First-principles data

Within HSE, NaMg2GaTe4 (I-42m, No. 121) is found to have a theoretical band gap of 2.72 eV.
Within rev-vdW-DF2, HfSnS4 (P-3m1, No. 164) ((0001) biaxial strain, ε∥ = +1.5%, ε⊥ = 0) is found to have a theoretical band gap of 0.89 eV.
CsLi3TiS4 (P-1, No. 2) was studied in HSEsol, where its theoretical band gap equals 3.42 eV.
NaLiTl2F8 (P2/m, No. 10) was studied in HSE, where its theoretical band gap equals 4.07 eV.
Nb2SnReSe8 (Cm) (+1.5% uniaxial strain along [010]) was studied in PBEsol+DMFT, where its theoretical band gap equals 0.00 eV.
ScMgSn2 (I4/mmm, No. 139) was studied in r²SCAN, where its theoretical band gap equals 0.00 eV.
Within HSE, Rb3KVCl6 (R-3c, No. 167) is found to have a theoretical band gap of 4.24 eV.
Within HSE, BaPt3As(100) surface (Cmcm, No. 63) (12.7-Å-thick slab) is found to have a theoretical band gap of 0.00 eV.
Within HSE, Zr4FeNi (I422, No. 97) is found to have a theoretical band gap of 0.00 eV.
YNb4S8 (P6_3/mmc, No. 194) was studied in HSE, where its theoretical band gap equals 0.00 eV.
C18H16Cl2N4Pd (P-1, No. 2) (under 2 GPa pressure) was studied in EV93, where its theoretical band gap equals 2.62 eV.
Ba2YIrO6 (Fm-3m, No. 225) was studied in HSE, where its theoretical band gap equals 0.83 eV.
Within HSE, CoNiAgIr (Pmm2, No. 25) is found to have a theoretical band gap of 0.00 eV.
Ti2Ru4SnGe (I4_1/amd, No. 141) was studied in r²SCAN+rVV10, where its theoretical band gap equals 0.11 eV.
ZrPtSSe3 (P3m1, No. 156) ((0001) biaxial strain, ε∥ = +2.25%, ε⊥ = 0) was studied in HSE06+D3(BJ), where its theoretical band gap equals 0.35 eV.
Within HSE12s, CaCuAs (P6_3/mmc, No. 194) (remark: doubtful) is found to have a theoretical band gap of 0.67 eV.